DFT results

Compound, Symmetry, System, Theory, Remark, Result
La5SnTe4, "I4/m, #87", -, "the Boltzmann equation for a metal (on r²SCAN's electron-phonon coupling, with PBEsol's spin-orbit correction)", -, "mean free path of electrons at 300 K in r2SCAN, with any correction for spin-orbit coupling 7.3 nm; phonon-limited resistivity at 300 K 29.83 μΩ cm; resistivity at 300 K of a square wire 8 nm wide in r2SCAN, with any correction for spin-orbit coupling 42.5 μΩ cm; Drude lifetime of the electrons at 300 K in r2SCAN, with any correction for spin-orbit coupling 11.9 fs; ratio of the highest to the lowest resistivity by direction in r2SCAN, with any correction for spin-orbit coupling 1.20; phonon-limited resistivity at 300 K along the best direction in r2SCAN, with any correction for spin-orbit coupling 26.51 μΩ cm"
ZnAlF5·2H2O, "Imma, #74", -, DFT-HSE06, -, theoretical band gap 7.6 eV
Ti12NiAl3, "P4/mmm, #123", -, DFT-r2SCAN, -, density 4.56 g/cm³
Ti3Cu2, I4/mmm, -, DFT-r2SCAN, -, formation energy -0.1 eV per atom
Rh4Ni, "I4/mmm, #139", "neutral C interstitial, calculated in a cell of 25 atoms", r²SCAN-L, -, density of states within about 0.4 eV of the Fermi level 1.397 states/eV per atom
CoPd3(100) slab, "P4/mmm, #123", "top layer CoPd, then 2 Pd and, on the other side, top layer 2 Pd, then CoPd", DFT-r2SCAN, -, mean surface energy 1.80 J/m²; mean tensile surface stress averaged over directions 1.0 N/m
BiPS4, "Ibca, #73", "O substitutional on S, 16f position, fractional coordinates 0.24, 0.17, 0.09, synthesis conditions most favouring the defect", r²SCAN+rVV10 with HSE06 band edges, -, formation energy with Fermi level at valence band top (charge +2) -1.39 eV; formation energy with Fermi level at valence band top (charge 0) 0.37 eV; formation energy with Fermi level at valence band top (charge -1) 2.97 eV; formation energy with Fermi level at valence band top (charge -2) 5.34 eV
KI2, "C2/m, #12", -, r²SCAN+rVV10, -, bulk modulus 11 GPa
K2NaBi, P63/mmc, -1% biaxial strain in the (0001) plane, MACE-MPA-0 (machine-learned potential), without LO-TO splitting, highest zone-center phonon frequency 140 cm⁻¹
ZnS2O7, "P-1, #2", -, DFT-r2SCAN, -, rms displacement along one axis at 298 K (Zn) 0.099 Å; rms displacement along one axis at 298 K (S) 0.093 Å; rms displacement along one axis at 298 K (O) 0.121 Å
CaNi2Cu, R3m, -, DFT-r2SCAN, -, states at the Fermi level 0.51 per eV per atom
hafnon (HfSiO4), -, vacancy–La complex (V_O–La_Hf), DFT-HSE06, -, transition level above valence band (+2/+1) 0.14 eV; transition level below conduction band (+2/+1) 7.10 eV; transition level above valence band (+1/-1) 3.69 eV; transition level below conduction band (+1/-1) 3.55 eV; transition level above valence band (-1/-2) 6.61 eV; transition level below conduction band (-1/-2) 0.63 eV
Ba2Cr3As2O2, "I4/mmm, #139", -, DFT-r2SCAN, -, bulk modulus 73 GPa
SiGe4C, "P3m1, #156", under an applied pressure of 6 GPa, DFT-PBEsol, -, lowest optical phonon at the zone centre (negative if imaginary) 55.04 cm⁻¹
Na2NpO2F4, C2/m, -, DFT-HSE06, -, sizes of the largest moments within atomic spheres (Np) 0.81 μB
Zr2Pt2InSb, "P-4m2, #115", -, DFT-r2SCAN, -, formation energy -1.1 eV per atom